According to r²SCAN, CaIn2NaS4 [Imma] has a cell volume (32 atoms) of 709.8 Å³.
According to r²SCAN, rock-salt MgSe [Fm-3m] has a unit cell volume of 163.1 Å³, a number of formula units Z of 4 and a volume per atom of 20.39 Å³.
At the LDA level, AgCuSi4Zr2 [P-4m2] shows a cell volume of 124.2 Å³, a number of formula units Z of 1 and a volume per atom of 15.53 Å³.
At the GGA-PBEsol level, AsBiLi6 [P-6m2] shows a unit cell volume of 145.3 Å³ and a number of atoms in the cell of 8.
At the PET-OMAD-S (machine-learned potential) level, Ga5AlP2Sb4 [P3m1] shows a unit-cell volume (12 atoms) of 307.9 Å³.
According to GGA-PBEsol, Ga4Se7S [P1] has a volume of the conventional unit cell of 287.1 Å³, a number of formula units Z of 1 and a volume per atom of 23.92 Å³.
According to r²SCAN+rVV10, Co2NaO6Ru [R-3] has a unit cell volume (hexagonal axes, Z = 3) of 352.2 Å³.
At the r²SCAN+rVV10 level, Pd2Se4Ta [C2/m] shows a unit cell volume (Z = 4) of 617.1 Å³ and a volume per atom of 22.04 Å³.
At the r²SCAN+rVV10 level, In2N4ScY [C2/m] shows a unit cell volume of 203.4 Å³ and a number of atoms in the cell of 16.
According to GGA-PBEsol, NiRh5 [P-6m2] has a volume of the conventional unit cell of 78.71 Å³ and a number of atoms in the cell of 6.
At the r²SCAN level, AuBa5Zn4 [P4/mmm] shows a cell volume of 335.5 Å³ and a number of atoms in the cell of 10.
At the r²SCAN level, YPtSn [Pnma] shows a unit cell volume (12 atoms) of 262.1 Å³ and a volume per atom of 21.84 Å³.
According to PET-OMat-S (machine-learned potential), PrCuO3 [R-3c] has a unit cell volume (hexagonal axes, Z = 6) of 348.2 Å³.
At the MACE-MPA-0+D3(BJ) (machine-learned potential) level, CaO8Zn7 [P3m1] shows a volume of the unit cell (Z = 1) of 203.4 Å³.
According to r²SCAN+D3(BJ), CuS3Sn [R-3] has a unit cell volume (hexagonal axes) of 621.8 Å³, a number of formula units Z of 6 and a volume per atom of 20.73 Å³.
At the CHGNet 0.3.0 (machine-learned potential) level, tin monosulfide [Pnma] (remark: doubtful: it relaxed to a cell whose proportions differ from the given one's by over 8%) shows a volume of the unit cell (8 atoms) of 205.9 Å³.